At the r2SCAN level, Mg3Ni2Pd [P4/mmm] shows a net magnetic moment of 0.1 μB/atom. According to r2SCAN, Pd2IrMg3 [No. 123] has a states at Fermi level with spin-orbit coupling of 0.30 per eV per atom. According to HSE06 with spin-orbit coupling where it matters, GaNaGeO4 [No. 62] (carriers: electrons) has a mean electron effective mass of 0.34 m_e. At the r2SCAN+rVV10 with HSE06 band edges level, F_Se in Sc2GeSe4 [No. 227] shows a transition level above valence band (+1/0) of 1.22 eV and a transition level below conduction band (+1/0) of 0.03 eV. At the r2SCAN level, AuPt3Mg4(101) surface [No. 123] (terminated by Mg over Pt and Mg) shows a work function of 3.5 eV. According to r2SCAN+rVV10 with HSE06 band edges, Pb_Bi in Bi2Se2S [No. 62] (4c site (0.01, 0.25, 0.17)) has a transition level above valence band (+1/-1) of 0.29 eV and a transition level below conduction band (+1/-1) of 1.25 eV. According to vdW-DF2, the (110) surface of VMnFeAl [F-43m] (6.0 Å film) (remark: doubtful: it includes the strain energy of another functional's geometry) has a surface energy of 1.9 J/m2. At the r2SCAN shifted to the HSE06 gap level, UThMgO6 [No. 163] shows a refractive index at long wavelengths of 2.02, an electronic permittivity of 4.07, a refractive index at 589 nm of 2.06, a birefringence at long wavelengths of 0.036, a birefringence at 589 nm of 0.038 and a Abbe number of 30. According to r2SCAN, KBaZnF6 [P312] has a volume of 18 Å³/atom. At the HSE06 level, Cd substituting for Pd in A15 V3Pd [Pm-3n] (1 in 8) shows a density of states within about 0.4 eV of the Fermi level of 0.820 states/eV per atom. At the r2SCAN level, Ti2Ni2Zn3 [R-3m] shows a calculated band gap of 0.0 eV. According to r2SCAN with HSE06 band edges, Li_i in Os2Mg4LiH13 [No. 194] (remark: further charges may be stable) has a transition level above valence band (+1/0) of 4.11 eV and a transition level below conduction band (+1/0) of 0.48 eV.